| Compound | Method | Drop in electron drift velocity from its peak to its value at twice the peak field [%] | Maximum electron drift velocity [10⁷ cm/s] | E-field to attain 90% of max. electron velocity [kV/cm] | MC-simulated electron mobility μn along the applied field [cm²/(V s)] | Average electron energy at 100 kV/cm [eV] | Average electron velocity over the first 50 nm at 100 kV/cm [10⁷ cm/s] |
|---|---|---|---|---|---|---|---|
| stannite BeCu2S4Sn | ensemble Monte Carlo (on r²SCAN's valleys corrected by HSE06) | 9 | 1.15 | 23 | 850 | 0.197 | 1.26 |